Simulation summary

Ca3Au4 in R-3 was studied in r2SCAN+rVV10, where its conventional cell volume (hexagonal axes) equals 953.4 Å³ and its number of formula units Z equals 6.

Sc₂Er₆As₇ in Fm3̄m, No. 225 was studied in r²SCAN, where its unit-cell volume equals 1435 Å³ and its number of formula units Z equals 4.